Within r²SCAN + SOC, valence-band holes in Ca2YBiO6 in R3 (remark: The holes are so heavy that they may hop rather than move in bands, which the calculation assumes) is found to have a Seebeck coefficient at 300 K and a carrier concentration of 1e+18 cm⁻³ of 816 μV K⁻¹, a Seebeck coefficient at 300 K and a carrier concentration of 1e+19 cm⁻³ of 617 μV K⁻¹, a Seebeck coefficient at 300 K and a carrier concentration of 1e+20 cm⁻³ of 420 μV K⁻¹ and a Seebeck coefficient at 300 K and a carrier concentration of 1e+21 cm⁻³ of 227 μV K⁻¹.
K2Ni2CrSe4 in C2/m was studied in r2SCAN meta-GGA, where its electric field gradient Vzz at K equals -1.64 ×10²¹ V/m², its η of the EFG at K equals 0.27, its unsigned quadrupole coupling constant (QCC) of K equals 2.39 MHz, its frequency of the uppermost K NQR line equals 1.21 MHz, its electric field gradient Vzz at Ni equals 3.41 ×10²¹ V/m² and its η of the EFG at Ni equals 0.73.